Calculated properties

We ran GGA-PBEsol on Y2Sb (space group P4/nmm) and found that its unit cell volume (6 atoms) is 163.2 Å³.
When MnIn (space group P4/mmm) is calculated with MACE-MPA-0 (machine-learned potential), the unit-cell volume (Z = 1) is 35.57 Å³.